First-principles data

Mg₃ZnO₄ (magnesium zinc oxide) (P4/mmm, #123) was studied in PBEsol, where its unit cell volume equals 75.60 Å³ and its number of atoms in the cell equals 8. Within r²SCAN+U, NaBi₂FeO₆ (sodium bismuth iron oxide) (P2₁, #4) is found to have a unit cell volume of 253.8 Å³, a number of atoms in the cell of 20 and a volume per atom of 12.69 Å³.